Calculated properties

Q: What does HSE06 + spin-orbit coupling give for Sr2AlSiP [P21/m]?
A: The σ/τ (undoped, 600 K) is 0.0076 ×10¹⁸ per Ω m s and the σ/τ (undoped, 900 K) is 0.14 ×10¹⁸ per Ω m s.

Task: estimate the HSE06 + spin-orbit coupling result for Te3Se4 [C2/m].
Answer: smallest principal value of intrinsic σ/τ at 300 K 44 ×10¹⁸ per Ω m s, smallest principal value of intrinsic σ/τ at 600 K 43 ×10¹⁸ per Ω m s and smallest principal value of intrinsic σ/τ at 900 K 41 ×10¹⁸ per Ω m s

Task: estimate the r²SCAN + spin-orbit coupling result for Ru2VGa [Fm-3m] (remark: The undoped crystal's own electrons and holes change the coefficient by 10 μV/K or more up to 10²¹ per cm³ at 300 K, up to 10²¹ at 600 K and up to 10²¹ at 900 K, and the second set's often at heavier doping and lower temperature too. Those values hang on the overlap, and on giving electrons and holes the same relaxation time. HSE06 gives these bands no gap).
Answer: σ/τ (undoped, 300 K) 92 ×10¹⁸ per Ω m s, σ/τ (undoped, 600 K) 93 ×10¹⁸ per Ω m s and σ/τ (undoped, 900 K) 96 ×10¹⁸ per Ω m s

Q: What does HSE06 + spin-orbit coupling give for the bismuth copper oxide BiCuO2 [P21/m]?
A: The intrinsic electrical conductivity in the most conductive direction divided by the relaxation time at 900 K is 0.00025 ×10¹⁸ per Ω m s, the second-highest principal conductivity over scattering time at 900 K without doping is 0.00021 ×10¹⁸ per Ω m s and the smallest principal value of intrinsic σ/τ at 900 K is 0.00013 ×10¹⁸ per Ω m s.

Q: What does HSE06 + spin-orbit coupling give for ordered HgGe0.5Si0.5P2 [I-4]?
A: The σ/τ (undoped, 900 K) is 0.00071 ×10¹⁸ per Ω m s.

Task: estimate the r²SCAN + spin-orbit coupling result for GaSe2 [P1] (remark: The undoped crystal's own electrons and holes change the coefficient by 10 μV/K or more up to 10¹⁸ per cm³ at 900 K, and the second set's often at heavier doping and lower temperature too. Those values hang on the gap, and on giving electrons and holes the same relaxation time. r2SCAN usually makes a gap too narrow. HSE06 gives these bands a gap of 1.57 eV).
Answer: intrinsic electrical conductivity in the most conductive direction divided by the relaxation time at 600 K 0.00088 ×10¹⁸ per Ω m s, intrinsic electrical conductivity in the most conductive direction divided by the relaxation time at 900 K 0.050 ×10¹⁸ per Ω m s, second-highest principal conductivity over scattering time at 600 K without doping 0.00030 ×10¹⁸ per Ω m s, second-highest principal conductivity over scattering time at 900 K without doping 0.017 ×10¹⁸ per Ω m s, smallest principal value of intrinsic σ/τ at 600 K 0.00018 ×10¹⁸ per Ω m s and smallest principal value of intrinsic σ/τ at 900 K 0.0088 ×10¹⁸ per Ω m s

Q: What does HSE06 + spin-orbit coupling give for the magnesium zinc phosphide Mg2ZnP2 [P3m1]?
A: The σ/τ (undoped, 900 K) is 0.00046 ×10¹⁸ per Ω m s.

Task: estimate the r²SCAN + spin-orbit coupling result for YAgCr2O8 [I-4] (remark: The undoped crystal's own electrons and holes change the coefficient by 10 μV/K or more up to 10¹⁸ per cm³ at 900 K, and the second set's often at heavier doping and lower temperature too. Those values hang on the gap, and on giving electrons and holes the same relaxation time. r2SCAN usually makes a gap too narrow. HSE06 gives these bands a gap of 2.37 eV; The holes are so heavy that they may hop rather than move in bands, which the calculation assumes).
Answer: σ/τ (undoped, 900 K) 0.0035 ×10¹⁸ per Ω m s

Q: What does HSE06 + spin-orbit coupling give for In2AlAsSe3 [Cm]?
A: The intrinsic electrical conductivity in the most conductive direction divided by the relaxation time at 900 K is 0.0022 ×10¹⁸ per Ω m s, the second-highest principal conductivity over scattering time at 900 K without doping is 0.0016 ×10¹⁸ per Ω m s and the smallest principal value of intrinsic σ/τ at 900 K is 0.00097 ×10¹⁸ per Ω m s.

Q: What does HSE06 + spin-orbit coupling give for the hafnium platinum gallium antimonide Hf2Pt2GaSb [I-42d]?
A: The σ/τ (undoped, 600 K) is 6.3e-05 ×10¹⁸ per Ω m s and the σ/τ (undoped, 900 K) is 0.0059 ×10¹⁸ per Ω m s.

Q: What does r²SCAN + spin-orbit coupling give for CaLa4Cu6S10 [P-1]?
A: The σ/τ (undoped, 900 K) is 0.00013 ×10¹⁸ per Ω m s.

Q: What does r²SCAN + spin-orbit coupling give for the sodium cadmium phosphide NaCd4P3 [R-3m] (remark: The undoped crystal's own electrons and holes change the coefficient by 10 μV/K or more up to 10¹⁸ per cm³ at 600 K and up to 10¹⁹ at 900 K, and the second set's often at heavier doping and lower temperature too. Those values, of which some even have their sign reversed, hang on the gap, and on giving electrons and holes the same relaxation time. r2SCAN usually makes a gap too narrow. HSE06 gives these bands a gap of 0.65 eV)?
A: The ratio of a-axis electrical conductivity to relaxation time at 300 K without doping is 0.0011 ×10¹⁸ per Ω m s, the ratio of a-axis electrical conductivity to relaxation time at 600 K without doping is 0.12 ×10¹⁸ per Ω m s, the ratio of a-axis electrical conductivity to relaxation time at 900 K without doping is 0.73 ×10¹⁸ per Ω m s, the intrinsic electrical conductivity in the c direction divided by the relaxation time at 300 K is 0.00033 ×10¹⁸ per Ω m s, the intrinsic electrical conductivity in the c direction divided by the relaxation time at 600 K is 0.031 ×10¹⁸ per Ω m s and the intrinsic electrical conductivity in the c direction divided by the relaxation time at 900 K is 0.15 ×10¹⁸ per Ω m s.